Calculated properties

BaPdC₂O₆ (R3̄m, #166) was studied in DFT-r2SCAN, where its D_calc equals 4.665 g/cm^3, its mean NN distance equals 1.543 Å, its cell length a equals 5.044 Å, its c equals 17.63 Å and its mean Pd-site bond distance (CN = 6) equals 2.183 Å.